## monoclinic Mg<sub>3</sub>BiI<sub>3</sub> (space group No. 6)
GGA-PBEsol results
ΔE<sub>f</sub>: -0.78 eV/atom

## triclinic C<sub>6</sub>H<sub>6</sub>FeN<sub>3</sub>O<sub>2</sub>S (space group No. 2)
r²SCAN+rVV10 results
ΔE<sub>f</sub>: -0.09 eV/atom

## SnSTe (space group P21/m)
LAK results
remark: doubtful: it includes the strain energy of another functional's geometry
ΔE<sub>f</sub>: -0.20 eV/atom

## hexagonal Mg<sub>2</sub>LaZnSb<sub>3</sub> (space group No. 194)
GGA-PBEsol results
ΔE<sub>f</sub>: -0.52 eV/atom

## orthorhombic MgPa<sub>2</sub>S<sub>5</sub> (space group No. 55)
r2SCAN meta-GGA results
ΔE<sub>f</sub>: -1.81 eV/atom

## Tl4C2SeS5 (space group C2)
r2SCAN meta-GGA results
ΔE<sub>f</sub>: -0.15 eV/atom

## triclinic LiV<sub>3</sub>O<sub>3</sub>F<sub>7</sub> (space group No. 1)
r²SCAN+U results
ΔE<sub>f</sub>: -2.90 eV/atom

## orthorhombic Zr<sub>2</sub>O<sub>3</sub> (dizirconium trioxide) (space group No. 62)
r2SCAN meta-GGA results
ΔE<sub>f</sub>: -3.36 eV/atom

## orthorhombic Cu<sub>8</sub>As<sub>2</sub>P (space group No. 71)
r2SCAN meta-GGA results
ΔE<sub>f</sub>: 0.06 eV/atom

## monoclinic RbCuIrBr<sub>6</sub> (space group No. 5)
r²SCAN+rVV10 results
ΔE<sub>f</sub>: -0.70 eV/atom

## hexagonal Co<sub>2</sub>Al<sub>5</sub> (space group No. 194)
r2SCAN meta-GGA results
ΔE<sub>f</sub>: -0.41 eV/atom
measured: formation enthalpy -0.434 eV/atom (hexagonal)

## monoclinic Ga<sub>4</sub>SnSe<sub>7</sub> (space group No. 7)
DFT-LDA results
ΔE<sub>f</sub>: -0.53 eV/atom

## orthorhombic Y<sub>4</sub>CoN<sub>5</sub> (space group No. 71)
r2SCAN meta-GGA results
ΔE<sub>f</sub>: -1.54 eV/atom

## Sc4Ni3Ru (space group P4/mmm)
r2SCAN meta-GGA results
ΔE<sub>f</sub>: -0.52 eV/atom

## Ge5Si3 (space group P-4m2)
MS2 results
remark: doubtful: it includes the strain energy of another functional's geometry
ΔE<sub>f</sub>: 0.02 eV/atom

## cubic HfOS (hafnium oxysulfide) (space group No. 198)
r2SCAN meta-GGA results
ΔE<sub>f</sub>: -2.81 eV/atom

## monoclinic BaYCoMnO<sub>5</sub> (space group No. 6)
r2SCAN meta-GGA results
ΔE<sub>f</sub>: -2.59 eV/atom

## tetragonal CsTlTe<sub>2</sub> (space group No. 140)
r²SCAN+rVV10 results
ΔE<sub>f</sub>: -0.70 eV/atom

## hexagonal TaFeB (space group No. 189)
r2SCAN meta-GGA results
ΔE<sub>f</sub>: -0.56 eV/atom

## Y4SiS3 (space group I4/mmm)
r2SCAN meta-GGA results
ΔE<sub>f</sub>: -2.00 eV/atom

## orthorhombic Al<sub>2</sub>S<sub>2</sub>BrI (space group No. 25)
SG4 results
remark: doubtful: it includes the strain energy of another functional's geometry
ΔE<sub>f</sub>: -1.00 eV/atom

## triclinic BC<sub>20</sub>BrF<sub>14</sub> (space group No. 2)
r²SCAN+rVV10 results
ΔE<sub>f</sub>: -0.69 eV/atom

## tetragonal Si<sub>4</sub>CGe<sub>3</sub> (space group No. 115)
DFT-LDA results
remark: doubtful: it includes the strain energy of another functional's geometry
ΔE<sub>f</sub>: 0.25 eV/atom

## monoclinic Mg<sub>2</sub>SnI<sub>6</sub> (space group No. 12)
r²SCAN+rVV10 results
ΔE<sub>f</sub>: -0.98 eV/atom

## hexagonal LaIr<sub>3</sub>Pd<sub>2</sub> (space group No. 191)
r2SCAN meta-GGA results
ΔE<sub>f</sub>: -0.44 eV/atom

## La2PdSi3 (space group Pmm2)
PET-MAD-S 1.6 (machine-learned potential) results
ΔE<sub>f</sub>: -0.94 eV/atom

## monoclinic Rb<sub>2</sub>KBi<sub>2</sub> (space group No. 15)
r²SCAN+rVV10 results
ΔE<sub>f</sub>: -0.46 eV/atom

## rhombohedral Hg<sub>4</sub>BeSe<sub>2</sub>Te<sub>3</sub> (space group No. 160)
MACE-MPA-0 (machine-learned potential) results
ΔE<sub>f</sub>: -0.15 eV/atom

## BaIrPdIn2 (space group P4/nmm)
DFT-LDA results
remark: doubtful: it includes the strain energy of another functional's geometry
ΔE<sub>f</sub>: -0.40 eV/atom

## tetragonal Cs<sub>2</sub>SnI<sub>5</sub>Br (space group No. 107)
r²SCAN+rVV10 results
ΔE<sub>f</sub>: -1.14 eV/atom

## trigonal Cd<sub>4</sub>Bi (space group No. 164)
PET-OMat-S (machine-learned potential) results
ΔE<sub>f</sub>: 0.06 eV/atom

## monoclinic SnGeO (space group No. 12)
r²SCAN+rVV10 results
ΔE<sub>f</sub>: -0.90 eV/atom